Calculated properties

orthorhombic In₅Rh₃Y₂ (Cmc2₁, no. 36)
functional: r²SCAN
total spin moment: 0.00 μB per formula unit

orthorhombic PbCo (Immm, no. 71)
functional: r²SCAN
remark: the magnetic order is undecided
net magnetic moment: 1.79 μB/formula unit